Within r2SCAN, PdBaAs (space group No. 198) is found to have a net moment of 0.00 μB/formula unit.
Pb2CuWO6 (space group No. 225) was studied in TASK (remark: another spin order may be lower), where its total magnetic moment per formula unit equals 1.0 μB.
Cr$_2$Ba$_3$S$_6$ (space group No. 167) was studied in r2SCAN, where its total spin moment per formula unit equals 0.00 μB.
MnRh2Al4 (space group P4/mmm) was studied in r²SCAN+SOC, where its net magnetic moment equals 0.00 μB/formula unit.
Within r2SCAN, ZnGeO$_3$ (space group No. 160) is found to have a total magnetization per formula unit of 0.00 μ_B.
LaPdPtP2 (space group No. 119) was studied in r2SCAN, where its total magnetic moment equals 0.00 μB per formula unit.
Within r2SCAN, BePbO$_3$ (space group No. 167) is found to have a magnetic moment per formula unit of 0.00 μB.
LaMnPtGe2 (space group I-4m2) was studied in mBEEF, where its magnetic moment per formula unit equals 0.00 μB.